Calculated properties

We ran MACE-MPA-0 (machine-learned potential) on Pb2ZrHfO6 (P4mm) and found that its conventional cell volume is 148.8 Å³ and its number of formula units Z is 1.
We ran PBEsol on Pd₂YSiP (I4mm, no. 107) and found that its conventional cell volume is 162.9 Å³, its number of formula units Z is 2 and its volume per atom is 16.29 Å³.
When SrB₂O₃F₂ (P31m, no. 157) is calculated with PBE, the conventional cell volume (8 atoms) is 82.48 Å³.
We ran r2SCAN+rVV10 on Zn₂CdHgTe₄ (I-4, no. 82) and found that its conventional cell volume is 498.6 Å³ and its number of formula units Z is 2.
We ran r2SCAN on BiSn₂Au₄Sb (I4/mmm, no. 139) and found that its conventional cell volume (Z = 2) is 379.7 Å³.
We ran PBEsol on Al₂CuPtAg₂ (C2, no. 5) (remark: doubtful: the cells may differ in a second way, such as a distortion that only some of them made, so their differences needn't come from the stated change) and found that its conventional cell volume (Z = 2) is 180.8 Å³.
We ran PBEsol on Cu₃RhCo₂Zr₃Si₆ (F222, no. 22) and found that its conventional cell volume is 832.7 Å³ and its number of atoms in the cell is 60.
We ran PBE on CoFeMn (I4mm, no. 107) and found that its conventional cell volume is 64.46 Å³ and its number of formula units Z is 2.
We ran EAM (force field) on NiPd (Pmmn, no. 59) and found that its conventional cell volume is 52.58 Å³ and its number of formula units Z is 2.
We ran PET-OMat-S (machine-learned potential) on hexagonal NiSe and found that its conventional cell volume (4 atoms) is 61.57 Å³.
When cubic Ag₂O (Pn-3m, no. 224) is calculated with PBEsol, the conventional cell volume (Z = 2) is 104.1 Å³.
When CoReSi (Imma, no. 74) is calculated with r2SCAN, the conventional cell volume is 138.8 Å³, the number of formula units Z is 4 and the volume per atom is 11.57 Å³.
When InAlN2 (Pmc21) is calculated with r2SCAN, the conventional cell volume is 102.2 Å³, the number of formula units Z is 2 and the volume per atom is 12.77 Å³.
When Mn₆LaTe₈ (Fm-3m, no. 225) is calculated with r2SCAN, the conventional cell volume is 1625 Å³ and the number of atoms in the cell is 60.
We ran PET-OMAD-S (machine-learned potential) on Mg2GeSiN4 (Pc) and found that its conventional cell volume is 179.5 Å³ and its number of formula units Z is 2.
We ran r2SCAN on AlZn₃Sr₄ (Pmm2, no. 25) and found that its conventional cell volume (8 atoms) is 255.0 Å³.
When CoTiGe (F-43m, no. 216) is calculated with r2SCAN, the conventional cell volume (12 atoms) is 178.0 Å³.
We ran r2SCAN on CuNiV₂ (P2₁/m, no. 11) and found that its conventional cell volume (80 atoms) is 964.0 Å³ and its volume per atom is 12.05 Å³.
We ran r2SCAN+rVV10 on ReOCl₂ (C2/m, no. 12) and found that its conventional cell volume (16 atoms) is 298.4 Å³.
We ran r2SCAN on Ni₄Y₄Si₇ (Cmcm, no. 63) and found that its conventional cell volume is 991.2 Å³ and its number of atoms in the cell is 60.
We ran PBEsol on V₂MgCa₂O₈ (R-3m, no. 166) and found that its conventional cell volume (hexagonal axes, Z = 3) is 482.5 Å³ and its volume per atom is 12.37 Å³.
We ran LDA on SnGeSe₂ (Pmc2₁, no. 26) and found that its conventional cell volume is 189.9 Å³, its number of formula units Z is 2 and its volume per atom is 23.74 Å³.
When Be₄Cu₃Pt (Im-3m, no. 229) is calculated with r2SCAN, the conventional cell volume (16 atoms) is 162.2 Å³.
We ran r2SCAN on CaSrS₂ (R-3m, no. 166) and found that its conventional cell volume (hexagonal axes) is 303.4 Å³, its number of atoms in the cell is 12 and its volume per atom is 25.28 Å³.